Computed values

Crystal	Space group	Functional	Result
ZrWO4	Pc	r²SCAN	unit-cell volume (Z = 2) 132.6 Å³
GeSc4STe6	P-3m1	rev-vdW-DF2	unit-cell volume (Z = 1) 329.5 Å³